First-principles data

Task: estimate the DFT (r2SCAN) result for Ge4Nb3Ti3 in Amm2.
Answer: E_above_hull 22 meV atom⁻¹, cohesion energy 5.53 eV atom⁻¹, DOS at the Fermi level 0.36 per eV per atom, band-structure Sommerfeld coefficient γ_band 8.5 mJ/(mol K²) and mass per unit volume 7.26 g/cm^3

Q: What does DFT (r2SCAN) give for BaPd2SbSn in P4/nmm?
A: The E_above_hull is 0.0 meV atom⁻¹, the cohesion energy is 4.04 eV atom⁻¹, the DOS at the Fermi level is 0.50 per eV per atom, the band-structure Sommerfeld coefficient γ_band is 5.85 mJ/(mol K²), the mass per unit volume is 8.05 g/cm^3 and the ΔH_f (incl. SOC) is -0.826 eV atom⁻¹.

Q: What does DFT (r2SCAN) give for C5Sc7 in C2/m?
A: The E_above_hull is 83 meV atom⁻¹, the cohesion energy is 6.07 eV atom⁻¹, the DOS at the Fermi level is 0.40 per eV per atom, the band-structure Sommerfeld coefficient γ_band is 11.3 mJ/(mol K²) and the mass per unit volume is 3.65 g/cm^3.

Task: estimate the DFT (r2SCAN) result for AsBi2Pd3 in Cmc21.
Answer: E_above_hull 10 meV atom⁻¹, cohesion energy 3.60 eV atom⁻¹, DOS at the Fermi level 0.40 per eV per atom, band-structure Sommerfeld coefficient γ_band 5.64 mJ/(mol K²), mass per unit volume 10.95 g/cm^3 and ΔH_f (incl. SOC) -0.272 eV atom⁻¹

Task: estimate the DFT (r2SCAN) result for As2FeIrRb in I-4m2.
Answer: E_above_hull 41 meV atom⁻¹, cohesion energy 4.09 eV atom⁻¹, DOS at the Fermi level 0.12 per eV per atom, band-structure Sommerfeld coefficient γ_band 1.40 mJ/(mol K²), mass per unit volume 7.15 g/cm^3 and ΔH_f (incl. SOC) -0.422 eV atom⁻¹

Task: estimate the DFT (r2SCAN) result for Ge2LaZn in P21/m.
Answer: E_above_hull 26 meV atom⁻¹, cohesion energy 3.89 eV atom⁻¹, DOS at the Fermi level 0.30 per eV per atom, band-structure Sommerfeld coefficient γ_band 2.80 mJ/(mol K²) and mass per unit volume 6.74 g/cm^3

Task: estimate the DFT (r2SCAN) result for HfIn3Ir2Zr2 in Amm2.
Answer: E_above_hull 0.0 meV atom⁻¹, cohesion energy 5.62 eV atom⁻¹, DOS at the Fermi level 0.32 per eV per atom, band-structure Sommerfeld coefficient γ_band 6.00 mJ/(mol K²), mass per unit volume 11.3 g/cm^3 and ΔH_f (incl. SOC) -0.718 eV atom⁻¹

Task: estimate the DFT (r2SCAN) result for Ba3Ga4Ir2 in C2/m.
Answer: E_above_hull 79 meV atom⁻¹, cohesion energy 4.02 eV atom⁻¹, DOS at the Fermi level 0.60 per eV per atom, band-structure Sommerfeld coefficient γ_band 12.69 mJ/(mol K²), mass per unit volume 7.57 g/cm^3 and ΔH_f (incl. SOC) -0.489 eV atom⁻¹

Task: estimate the r2SCAN+rVV10 result for I5PSc4 in C2/m.
Answer: E_above_hull 7 meV atom⁻¹, cohesion energy 4.16 eV atom⁻¹, DOS at the Fermi level 0.33 per eV per atom, band-structure Sommerfeld coefficient γ_band 7.9 mJ/(mol K²), mass per unit volume 4.90 g/cm^3 and ΔH_f (incl. SOC) -1.380 eV atom⁻¹

Task: estimate the DFT (r2SCAN) result for NbTa2W in Fm-3m.
Answer: E_above_hull 10 meV atom⁻¹, cohesion energy 7.63 eV atom⁻¹, DOS at the Fermi level 1.02 per eV per atom, band-structure Sommerfeld coefficient γ_band 9.60 mJ/(mol K²), mass per unit volume 15.28 g/cm^3 and ΔH_f (incl. SOC) -0.045 eV atom⁻¹

Task: estimate the DFT (r2SCAN) result for Ge4Pd3SiSr2 in P-4m2.
Answer: E_above_hull 79 meV atom⁻¹, cohesion energy 4.19 eV atom⁻¹, DOS at the Fermi level 0.38 per eV per atom, band-structure Sommerfeld coefficient γ_band 9.0 mJ/(mol K²) and mass per unit volume 6.83 g/cm^3

Q: What does DFT (r2SCAN) give for GeLuPd2 in Pnma?
A: The E_above_hull is 0.0 meV atom⁻¹, the cohesion energy is 5.01 eV atom⁻¹, the DOS at the Fermi level is 0.28 per eV per atom, the band-structure Sommerfeld coefficient γ_band is 2.64 mJ/(mol K²) and the mass per unit volume is 10.86 g/cm^3.

Q: What does DFT (r2SCAN) give for C2GaV3 in P63/mmc?
A: The E_above_hull is 0.0 meV atom⁻¹, the cohesion energy is 5.95 eV atom⁻¹, the DOS at the Fermi level is 0.57 per eV per atom, the band-structure Sommerfeld coefficient γ_band is 8.10 mJ/(mol K²) and the mass per unit volume is 6.31 g/cm^3.

Q: What does DFT (r2SCAN) give for Ga3RhV12 in Pmmm?
A: The E_above_hull is 24 meV atom⁻¹, the cohesion energy is 4.65 eV atom⁻¹, the DOS at the Fermi level is 1.03 per eV per atom, the band-structure Sommerfeld coefficient γ_band is 39.0 mJ/(mol K²) and the mass per unit volume is 7.11 g/cm^3.

Q: What does DFT (r2SCAN) give for Au2MgSrZn in I-4m2?
A: The E_above_hull is 8 meV atom⁻¹, the cohesion energy is 2.98 eV atom⁻¹, the DOS at the Fermi level is 0.45 per eV per atom, the band-structure Sommerfeld coefficient γ_band is 5.30 mJ/(mol K²), the mass per unit volume is 8.51 g/cm^3 and the ΔH_f (incl. SOC) is -0.634 eV atom⁻¹.

Task: estimate the DFT (r2SCAN) result for MgPtSi in Pnma.
Answer: E_above_hull 5 meV atom⁻¹, cohesion energy 4.79 eV atom⁻¹, DOS at the Fermi level 0.28 per eV per atom, band-structure Sommerfeld coefficient γ_band 1.95 mJ/(mol K²), mass per unit volume 8.57 g/cm^3 and ΔH_f (incl. SOC) -0.757 eV atom⁻¹